Ba$_4$ZrN$_4$ [P-1] by an optimally tuned hybrid (PBE-based, with a spin-orbit correction) -> computed excess of the least direct gap over the band gap, by the optimally tuned hybrid 0.00 eV
Sr$_2$P$_2$Se$_6$ [P2$_1$/c] by an optimally tuned hybrid (PBE-based, with a spin-orbit correction) -> computed excess of the least direct gap over the band gap, by the optimally tuned hybrid 0.00 eV
RbLaIn$_4$I$_8$ [I-4] by an optimally tuned hybrid (PBE-based, with a spin-orbit correction) -> computed excess of the least direct gap over the band gap, by the optimally tuned hybrid 0.20 eV